First-principles data

* SnAs₂O₇ (C2, No. 5): r2SCAN, at 300 K with vibrations phonon-corrected volume V at room temperature from the r2SCAN meta-GGA 13.45 Å3/atom
* ScCoC₂ (Amm2, No. 38): r2SCAN, at 300 K with vibrations phonon-corrected volume V at room temperature from the r2SCAN meta-GGA 10.54 Å3/atom
* BaB2C6 (Fmm2): r2SCAN, at 300 K with vibrations phonon-corrected volume V at room temperature from the r2SCAN meta-GGA 13.57 Å3/atom
* LuRhC2 (Amm2): r2SCAN, at 300 K with vibrations phonon-corrected volume V at room temperature from the r2SCAN meta-GGA 12.83 Å3/atom